Calculated properties

With PBE+U, we obtain for rhombohedral B2O6SrV in R-3 a unit-cell volume (hexagonal axes) of 345.9 Å³ and a number of atoms in the cell of 30.

Calculations on tetragonal KMg4Sb3 in P4/mmm with LDA yield a unit-cell volume of 227.1 Å³ and a number of formula units Z of 1.

Calculations on monoclinic AgCu2O4 in P2/m with PBEsol yield a unit-cell volume of 84.91 Å³ and a number of atoms in the cell of 7.

Calculations on tetragonal Cu2Pd in I4/mmm with LDA yield a unit-cell volume (6 atoms) of 71.88 Å³.